r2SCAN+rVV10 gives NbSe2 (Pm) a net magnetic moment of 0.00 μB/formula unit.
r2SCAN+D4 predicts that Al3CeNi2 (P6/mmm) (remark: in its own antiferromagnetic order) has a net magnetic moment of 0.00 μB/formula unit.
r2SCAN gives MgPbPr (I4/mmm) (remark: 4f moments left out) a net magnetic moment of 0.00 μB/formula unit.
r2SCAN predicts that AgPtO3 (R-3) has a net magnetic moment of 0.00 μB/formula unit.
r2SCAN predicts that O2Sc2Sr (R-3m) has a net magnetic moment of 0.00 μB/formula unit.
r2SCAN gives OTi2Zr (Cmmm) a net magnetic moment of 0.00 μB/formula unit.
HSE06 gives Ca5Bi3O (I4/mcm) a net magnetic moment of 0.00 μB/formula unit.
r2SCAN+rVV10 gives O7Sb2Sr2 (Fd-3m) a net magnetic moment of 0.00 μB/formula unit.
r2SCAN gives As2Co (P21/c) a net magnetic moment of 0.00 μB/formula unit.
PBEsol gives CuNi4Y (P-6m2) (remark: the magnetic order is undecided) a net magnetic moment of 0.42 μB/formula unit.
PBE gives La5Ni2Te2 (Cmcm) a net magnetic moment of 0.00 μB/formula unit.
r2SCAN+U gives Mo3O12V2 (P21212) a net magnetic moment of 0.00 μB/formula unit.
r2SCAN gives Fe5Sn (P-3m1) a net magnetic moment of 13.06 μB/formula unit.
r2SCAN+U predicts that Ba4Mn3O12Ti (R-3m) has a net magnetic moment of 0.00 μB/formula unit.
r2SCAN predicts that Sc6Ni13Pt3Si7 (R3m) has a net magnetic moment of 0.00 μB/formula unit.
r2SCAN+rVV10 gives HfS2 (I41/amd) a net magnetic moment of 0.00 μB/formula unit.